Crystal; Space group; Functional; Inverse range of the screening [Å⁻¹]
inverse spinel Mg2TiO4; Imma; a fit to the RPA's screening (on r2SCAN's bands); 1.40